Simulation summary

| Compound | Symmetry | System | measured | Method | Remark | Result |
|---|---|---|---|---|---|---|
| Ga₂Al₂P₃As(112̄0) surface | P3m1 | slab thickness = 9.7 Å | - | HISS+SOC | - | VBM depth below vacuum 6.20 eV |
| GeSi2N4 | Fd-3m | interstitial H | - | r2SCAN meta-GGA | in a cell of 28 atoms | H–host binding energy for a single guest atom -3.53 eV; volume change on inserting one H atom 3.0 Å3 |
| Sr6ZnIr2O12 | C2/m | - | - | r2SCAN meta-GGA | - | net magnetization 0.00 μ_B/atom |
| Ni(NH₂SO₃)₂·4H₂O | P1̄ | - | - | HSE06 hybrid DFT | - | calculated lowest direct bandgap 6.47 eV |
| yttrium tin telluride Y₂Sn₃Te₆ | C2/m | - | - | HSE06 hybrid DFT | - | calculated VBM–CBM gap 1.11 eV |
| platinum sulfide PtS₂ | R3̄m | F incorporated on the S sublattice (F_S), in the growth limit that most favours this defect | - | r2SCAN+rVV10 with HSE06 band edges | - | formation energy with the Fermi level at midgap 1.19 eV |
| tunisite (NaCa₂Al₄(CO₃)₄(OH)₈Cl) | - | - | - | r2SCAN+rVV10 | - | carbon electric field gradient (V_zz) 2.88 ×10²¹ V/m²; η_Q(C) 0.38; chlorine electric field gradient (V_zz) 1.35 ×10²¹ V/m²; η_Q(Cl) 0.00; absolute value of the nuclear quadrupole coupling constant of chlorine 2.68 MHz; highest Cl NQR frequency 1.34 MHz |
| Cd₂Si₂PSbAs₂ | C2 | - | - | DFT (PBEsol) | - | lowest ω_opt(Γ) (< 0 if imaginary) 44.12 1/cm |
| In₅P₂Bi₃ | I4̄m2 | - | - | r2SCAN+D3(BJ)-ATM | - | DOS near E_F (about ±0.2 eV) 0.040 states/eV per atom |
| AlCrAsO₆ | P3̄1c | - | - | r2SCAN+U | - | net magnetization 0.22 μ_B/atom |
| intermetallic CaCuAu | P6̄m2 | - | - | r2SCAN meta-GGA | - | copper 3d occupation number per atom 9.9; occupied Cu 3d band center relative to the Fermi level -2.66 eV; gold 5d occupation number per atom 9.8; occupied Au 5d band center relative to the Fermi level -4.97 eV |
| SrNbSbO₆ | P3̄1c | - | - | r2SCAN meta-GGA | without LO-TO splitting | maximum zone-center phonon frequency (no LO-TO splitting) 715 1/cm |
| CaAu₂GeS₄ | I222 | - | - | GW (G₀W₀@HSE06) | - | calculated minimum direct band gap 3.047 eV |
| intermetallic Mg₅Ag | R32 | - | - | r2SCAN meta-GGA | - | volume-specific absorption cross-section σ_abs/V of a small sphere in H₂O (400–700 nm) 5.3 μm²/μm³; volume-specific absorption cross-section σ_abs/V of a small sphere in H₂O (700–1350 nm) 1.8 μm²/μm³ |
| ScRuCo2C | P4/mmm | -2% biaxial strain in the (001) plane | - | r2SCAN meta-GGA | - | strain component in the direction normal to (001) 0.985 % |
| M-type LuTaO4 | C2/c | - | LuTaO4 (phase not stated): density = 9.75 g/cm³ | r2SCAN meta-GGA | - | distance to the convex hull 0.0 meV atom⁻¹; cohesive energy 7.46 eV/atom; density ρ 9.82 g cm⁻³; formation energy with SOC -3.516 eV/atom |
| Pr₃Si₂S₈I | C2/c | evaluated at temperature T = 600 K | - | r2SCAN meta-GGA | - | 50% quantile of the κ_L-weighted phonon frequency distribution 33 1/cm; 90% quantile of the κ_L-weighted phonon frequency distribution 128 1/cm |
| Ba4TeSe3 | I4/mmm | - | - | r2SCAN with spin–orbit coupling | - | r2SCAN-calculated gap including spin-orbit effects 2.02 eV |
| intermetallic Ca₄Cu₃Al | Pmm2 | - | - | r2SCAN meta-GGA | metallic, and in good metals electrons carry most of the heat | K/G 2.27; P-wave velocity V_P 4.35 km s⁻¹; transverse acoustic velocity 2.29 km s⁻¹; average sound speed v_avg 2.56 km s⁻¹; Debye temperature θ_D 261 K; minimal lattice thermal conductivity (k_min) 0.58 W/m·K |
| Ba₂HfOS₃ | Immm | - | - | r2SCAN meta-GGA | - | m_e*[001] 0.39 m_e; conduction-band effective mass along b 0.62 m_e; m_e* along a 1.9 m_e |
| C₁₆H₁₅N₃O₆ | P1 | - | - | r2SCAN+rVV10 | - | average Bader charge of C 0.35 e; average Bader charge of H 0.18 e; average Bader charge of O -0.98 e; average Bader charge of N -0.78 e |
| In2B2As3Bi | Fmm2 | - | - | BEEF-vdW | - | calculated VBM–CBM gap 0.00 eV |
| ZrSiO₄ | I4₁/amd | pair made of a H interstitial and a H interstitial (Hᵢ–Hᵢ) | - | PBE0 | - | binding energy for (Hᵢ-Hᵢ)²⁺ formed from Hᵢ⁺ + Hᵢ⁺ (positive means attraction) -0.22 eV; binding energy for (Hᵢ-Hᵢ)⁰ formed from Hᵢ⁻ + Hᵢ⁺ (positive means attraction) 1.53 eV; binding energy for (Hᵢ-Hᵢ)²⁻ formed from Hᵢ⁻ + Hᵢ⁻ (positive means attraction) -0.22 eV |
| CoIrO3 | P-421m | - | - | r2SCAN+U | - | net magnetization 0.02 μ_B/atom |